I4/mmm MoSi2(001) on P63/mmc Er(0001) by r2SCAN+rVV10 → work of separation 4.25 J/m², shortest distance across 2.77 Å, contact potential 1.26 eV
P-3m1 La2O3(0001) on P21 Te2O5(001) by r2SCAN+rVV10 → work of separation 1.15 J/m², shortest distance across 1.92 Å, interface dipole -1.76 eV
Pnnm Pd2B(101) on C2/c Pd5B2(100) by r2SCAN+rVV10 → work of separation 3.88 J/m², shortest distance across 2.24 Å
CaS(100) [Fm-3m]/Ca₄P₂O(001) [I4/mmm] stack by r2SCAN+rVV10 → work of separation 0.521 J/m², shortest distance across 2.92 Å, interface dipole 0.00253 eV
TiAl(101) [P4/mmm]/Ta₂AlC(0001) [P6₃/mmc] stack by r2SCAN+rVV10 → work of separation 4.68 J/m², shortest distance across 2.66 Å, contact potential -0.714 eV
LiI(111) [Fm-3m]/Al₂O₃(0001) [R-3c] stack by r2SCAN+rVV10 → work of separation 1.18 J/m², shortest distance across 1.89 Å, interface dipole -0.760 eV
CuMnAs(100) [P4/nmm]/CuSbS₂(001) [Pnma] stack by r2SCAN+rVV10 (remark: this method failed a lab check: work of separation) → work of separation 1.32 J/m²
ZnSe(110) [F-43m]/SrF₂(110) [Fm-3m] stack by r2SCAN+rVV10 → work of separation 0.700 J/m², shortest distance across 2.06 Å, interface dipole 1.91 eV
P4/mmm NbRu(101) on Fm-3m InTe(100) by r2SCAN+rVV10 → work of separation 2.41 J/m², shortest distance across 2.64 Å, contact potential 0.06 eV
Pmn21 Cu2CdSiS4(010) on P-1 Te3SeO8(001) by r2SCAN+rVV10 → work of separation 0.334 J/m², shortest distance across 2.21 Å, interface dipole 0.795 eV
rhombohedral perovskite-structured LaAlO₃(10−10) with a TiN(001) overlayer by r2SCAN+rVV10 (remark: this method failed a lab check: a work of adhesion's change between two substrates) → work of separation 1.01 J/m², work of adhesion (at most twice the metal's surface energy) 1.01 J/m², contact angle 116 degrees
anti-CdI2-structured Ta₂C(0001) with a Cr(110) overlayer by r2SCAN+rVV10 → work of separation 5.35 J/m², work of adhesion (at most twice the metal's surface energy) 5.35 J/m², spacing 2.31 Å
rhombohedral trifluoride-structured AlF₃(10−10) with a Ta(110) overlayer by r2SCAN+rVV10 (remark: this method failed a lab check: a work of adhesion's change between two substrates) → work of separation 1.29 J/m², work of adhesion (at most twice the metal's surface energy) 1.29 J/m², contact angle 123 degrees
CrB(010) [Cmcm]/InGaZnO₄(11-20) [R3m] stack by r2SCAN+rVV10 (remark: this method failed a lab check: work of separation) → work of separation 2.29 J/m²
I41/amd Sn(101) on Pm-3m YMg(100), fit 4 by r2SCAN+rVV10 → work of separation 2.43 J/m², shortest distance across 2.96 Å, contact potential 1.24 eV
SrGeO₃(10-1) [C2/c]/BeS(100) [F-43m] stack by r2SCAN+rVV10 → work of separation 1.12 J/m², shortest distance across 1.50 Å, interface dipole 0.0469 eV
Mg(10-11) [P6₃/mmc]/Ti(10-10) [P6₃/mmc] stack by r2SCAN+rVV10 → work of separation 2.61 J/m², shortest distance across 2.87 Å, contact potential -0.141 eV
Fm-3m Ir(111) on I4/mcm CuAl2(110), fit 3 by r2SCAN+rVV10 → work of separation 4.66 J/m², shortest distance across 2.36 Å, contact potential 1.12 eV
CdSe(110) [F-43m]/ZnTe(110) [F-43m] stack by r2SCAN+rVV10 → work of separation 0.94 J/m², shortest distance across 2.44 Å, interface dipole -0.03 eV
InP(110) [F-43m]/Cu₃NbSe₄(110) [P-43m] stack by r2SCAN+rVV10 → work of separation 0.853 J/m², shortest distance across 2.19 Å, interface dipole 0.159 eV
F-43m AlP(110) on Fd-3m Ge(110) by r2SCAN+rVV10 → work of separation 2.22 J/m², shortest distance across 2.39 Å, interface dipole -0.21 eV
Na(100) [Im-3m]/CoGa(110) [Pm-3m] stack by r2SCAN+rVV10 → work of separation 1.29 J/m², shortest distance across 2.66 Å, contact potential -2.37 eV
CaCO₃(10-11) [R-3c]/CuAlO₂(11-20) [P6₃/mmc] stack by r2SCAN+rVV10 → work of separation 0.922 J/m², shortest distance across 1.86 Å, interface dipole -1.41 eV
Si-terminated X1 oxyorthosilicate-structured La₂SiO₅(010) with an Al(001) overlayer by r2SCAN+rVV10 (remark: this method failed its lab check) → work of separation 0.86 J/m², work of adhesion (at most twice the metal's surface energy) 0.86 J/m², contact angle 106 degrees
R-3c PrAlO3(10-14) on I-42d CuGaS2(110), fit 2 by r2SCAN+rVV10 → work of separation 0.740 J/m², shortest distance across 1.94 Å, interface dipole -1.07 eV
Pd₇Se₄(010) [P2₁2₁2]/PtF₄(110) [Fdd2] stack by r2SCAN+rVV10 (remark: this method failed a lab check: work of separation) → work of separation 1.63 J/m²
ZrSe₃(001) [P2₁/m]/Cu₂O(110) [Pn-3m] stack by r2SCAN+rVV10 → work of separation 0.788 J/m², shortest distance across 2.28 Å, interface dipole 0.222 eV
LiCl(100) [Fm-3m]/YN(100) [Fm-3m] stack by r2SCAN+rVV10 → work of separation 1.07 J/m², shortest distance across 2.27 Å, interface dipole 1.50 eV
Pm-3m AuZn(110) on Pm-3m FeCo(110) by r2SCAN+rVV10 → work of separation 3.49 J/m², shortest distance across 2.53 Å, contact potential -0.32 eV
Ru(0001) [P6₃/mmc]/YGa₂(0001) [P6/mmm] stack by r2SCAN+rVV10 → work of separation 3.71 J/m², shortest distance across 2.46 Å, contact potential 0.73 eV
CdSiAs₂(101) [I-42d]/InGaO₃(11-20) [P6₃/mmc] stack by r2SCAN+rVV10 → work of separation 0.68 J/m², shortest distance across 1.87 Å, interface dipole 0.67 eV
C(0001) [P6₃/mmc]/TiC(100) [Fm-3m] stack by r2SCAN+rVV10 → work of separation 0.42 J/m², shortest distance across 3.50 Å, contact potential -0.33 eV